DFT results

Formula, Symmetry, Case, Theory, Remark, Result
half-Heusler TiPtSn, F-43m, at 300 K, r2SCAN, -, median mean free path (MFP) of heat-conducting phonons 140 nm; median group speed of heat-conducting phonon modes 2.4 km s⁻¹; median relaxation time of heat-carrying phonons 48 ps
TbZn, Pm-3m, -, r2SCAN, -, unscreened free-carrier plasma energy ħω_p 4.16 eV; energy of the lowest plasmon mode 12.82 eV; αs (opaque sample) 46 %; visible light transmission (VLT) through a 10 nm film 25 %; average imaginary part of the interband relative permittivity (800–2500 nm) 20
tetragonal Pt6BaSb4, #121, -, r2SCAN, -, size of the Sb NMR quadrupolar coupling CQ 176 MHz; highest nuclear quadrupole resonance frequency of antimony 49.4 MHz
orthorhombic Sn3CdCs2Se8, #19, "Al_Sn, Wyck. 4a, frac. coords. 0.23 0.43 0.98, most defect-favoring growth limit", r²SCAN+rVV10 with HSE06 band edges, further charges may be stable, formation energy at the VBM for charge state +1 0.94 eV; formation energy at the VBM for charge state 0 0.76 eV; formation energy at the VBM for charge state -1 1.51 eV